{"compound": "TiNiIr2", "space_group": "Cmmm", "method": "r2SCAN", "net spin moment [Bohr magnetons per atom]": 0.00}
{"compound": "PoGa2S4", "space_group": "#87", "method": "PBEsol", "effective mass of electrons [m₀]": 0.31}
{"compound": "LuVO4", "space_group": "Cmcm", "method": "r2SCAN", "single-crystal elastic constant C11 [GPa]": 198, "single-crystal elastic constant C12 [GPa]": 56.7, "single-crystal elastic constant C13 [GPa]": 79.0, "single-crystal elastic constant C22 [GPa]": 88.8, "single-crystal elastic constant C23 [GPa]": 40.3, "single-crystal elastic constant C33 [GPa]": 153}
{"compound": "TiNb14Cr", "space_group": "#65", "method": "r2SCAN", "net spin moment [Bohr magnetons per atom]": 0.02}
{"compound": "Fe11O12", "space_group": "#2", "method": "r2SCAN+U", "remark": "without LO-TO splitting", "highest phonon wavenumber at q = 0 (without LO–TO splitting) [cm-1]": 542}
{"compound": "Hf2O", "space_group": "Pnnm", "system": "(001) surface, 7.9 Å film", "method": "HSE06", "remark": "doubtful: it includes the strain energy of another functional's geometry", "surface energy [J m-2]": 2.02}
{"compound": "Fe2Co4Ge2C", "space_group": "I4/mmm", "method": "r2SCAN", "main component Vzz of the EFG tensor at Fe [×10²¹ V/m²]": -8.28, "electric field gradient asymmetry η at the iron nucleus": 0.00, "main component Vzz of the EFG tensor at Co [×10²¹ V/m²]": -3.63, "electric field gradient asymmetry η at the cobalt nucleus": 0.09, "Co quadrupolar coupling magnitude [MHz]": 36.9, "frequency of the uppermost Co NQR line [MHz]": 7.89}
{"compound": "Sr2CoPtO6", "space_group": "#2", "method": "r2SCAN+U", "remark": "has imaginary modes; may be too low, without LO-TO splitting", "maximum phonon wavenumber [cm-1]": 714}
{"compound": "Hf(P2S6)2", "space_group": "#88", "method": "r2SCAN", "single-crystal elastic constant C11 [GPa]": 29.9, "single-crystal elastic constant C12 [GPa]": 18.0, "single-crystal elastic constant C13 [GPa]": 18.7, "single-crystal elastic constant C33 [GPa]": 118, "single-crystal elastic constant C44 [GPa]": 6.9, "single-crystal elastic constant C66 [GPa]": 4.3}
{"compound": "Li8GeO6", "space_group": "#185", "system": "600 K", "method": "r2SCAN", "median free path ℓ of the phonons that carry heat [nm]": 14, "median group velocity vg of the heat carriers [km/s]": 4.4, "τ_median of heat-conducting phonons [ps]": 3.2}
{"compound": "KPb", "space_group": "#142", "method": "r2SCAN", "density [g/cm^3]": 5.10, "E_hull (compound itself excluded from the hull) [meV/atom]": -138, "cohesive energy per atom [eV/atom]": 2.20}
{"compound": "LaSc3Cu8", "space_group": "P3m1", "method": "r2SCAN", "DOS at EF [per eV per atom]": 0.66}
{"compound": "Na2CuMgF6", "space_group": "P21/c", "method": "r2SCAN", "effective mass of electrons [m₀]": 8.50}
{"compound": "Y3Sc2Zn3", "space_group": "#71", "method": "r2SCAN", "colour parameter L*": 76, "a* value": -2, "CIELAB b* (+ yellow, − blue)": 3, "C*ab": 4}
{"compound": "Ba2SeF2", "space_group": "#139", "method": "r2SCAN+rVV10", "specific heat at constant volume at 298 K [kJ/(kg K)]": 0.301}
{"compound": "LaPdAu2", "space_group": "#63", "method": "r2SCAN", "shear modulus μ [GPa]": 26.1, "tensile modulus [GPa]": 72.4, "negative ratio of transverse to axial strain": 0.39, "density [g/cm^3]": 12.4, "modulus of hydrostatic compression [GPa]": 108, "universal elastic anisotropy (AU)": 0.51}